Computed values

Task: estimate the r²SCAN result for Ba₂Zr₂N₅ in P4/mmm.
Answer: compression modulus 110 GPa

Task: estimate the r²SCAN result for Ti₃Pt₄As₄ in I4̄2m.
Answer: compression modulus 141 GPa